Calculated properties

columbite-type cadmium metavanadate was studied in HSEsol, where its cell volume V (36 atoms) equals 385.9 Å³.
Sc2Zr2Ag in I4/mmm was studied in HSE, where its unit cell volume (Z = 2) equals 223.6 Å³.
InGa2As3 in Cc was studied in r2SCAN+rVV10, where its cell volume V (24 atoms) equals 582.2 Å³ and its volume per atom equals 24.26 Å³.
Rb2AgF3 in C2/c was studied in r²SCAN, where its volume of the conventional unit cell (24 atoms) equals 519.4 Å³.
CoSn4 in Ccce was studied in r²SCAN, where its cell volume V equals 444.9 Å³, its number of formula units Z equals 4 and its volume per atom equals 22.25 Å³.
Within r2SCAN+rVV10, CsRbAu2ZrTe4 in P2 is found to have a cell volume V of 306.9 Å³ and a number of formula units Z of 1.
Within r²SCAN, MgBeSnPbAs4 in C2 is found to have a cell volume of 1222 Å³, a number of atoms in the cell of 48 and a volume per atom of 25.46 Å³.
Within r²SCAN, Yb4Mg3Al in Im-3m is found to have a volume of the conventional unit cell of 432.3 Å³ and a number of formula units Z of 2.
BaGaON in Pca21 was studied in r²SCAN, where its unit-cell volume equals 258.9 Å³, its number of formula units Z equals 4 and its volume per atom equals 16.18 Å³.
stannous oxide (SnO) in P213 was studied in vdW-DF-cx, where its unit cell volume equals 143.5 Å³, its number of formula units Z equals 4 and its volume per atom equals 17.93 Å³.
Within GGA-PBE, L12 Ni3Pt is found to have a cell volume of 48.80 Å³ and a number of atoms in the cell of 4.
Ir2PtCuAl2 in C2 was studied in r²SCAN, where its conventional cell volume equals 166.1 Å³ and its number of atoms in the cell equals 12.